crystal & space group & theory & remark & result \\
\hline
monoclinic (CH3NH3)2NaRuCl6 & C2/m & r²SCAN+rVV10 & - & total spin moment per formula unit 1.00 μB \\
monoclinic As5 Li11 Ti1 & Cm & r2SCAN & - & total magnetic moment 0.00 μB/formula unit \\
tetragonal Al1 Co2 Ge1 & P4/mmm & HSE12s & - & net magnetisation 2.16 μB per formula unit \\
monoclinic In14 Mg3 N24 Sn3 Y4 & Cm & r2SCAN & - & magnetic moment per formula unit 0.00 μB \\
BiSc6Te3 & P21/m & r2SCAN & - & magnetic moment 0.00 μB per formula unit \\
tetragonal Ni2 Pt1 V1 & I-4m2 & r2SCAN & - & magnetic moment 0.00 μB per formula unit \\
monoclinic H3 Mn1 N1 S1 & P21/m & r²SCAN+rVV10 & - & total magnetic moment 0.00 μB per formula unit \\
trigonal As1 Li3 P2 Sn3 & P31m & r2SCAN & - & total spin moment 0.00 μB per formula unit \\
rhombohedral B2 Hf1 Hg1 O6 & R-3 & r2SCAN & - & net magnetic moment 0.00 μB/formula unit \\
orthorhombic O4 Si1 V2 & Imma & r2SCAN & - & total spin moment per formula unit 0.00 μB \\
orthorhombic Cr1 N5 Ti2 Zr2 & Immm & WC & another spin order may be lower & total magnetic moment 2.61 μB per formula unit \\
tetragonal K1 Ni2 S2 & I4/mmm & r2SCAN & the magnetic order is undecided & magnetic moment 2.80 μB per formula unit \\
tetragonal Co1 Ir5 Si3 & I-4m2 & HSE06 & doubtful; another spin order may be lower & magnetic moment per formula unit 1.77 μB \\
orthorhombic Hf3 Ni2 Si3 & Cmcm & r2SCAN & - & net moment m per formula unit 0.00 Bohr magnetons \\
cubic Al1 Mo4 Se8 & F-43m & r2SCAN & the magnetic order is undecided & net moment m per formula unit 1.00 Bohr magnetons \\
tetragonal Cs1 Nb2 Nd1 O7 & P4/mmm & r2SCAN & 4f moments left out & total magnetic moment 0.00 μB per formula unit \\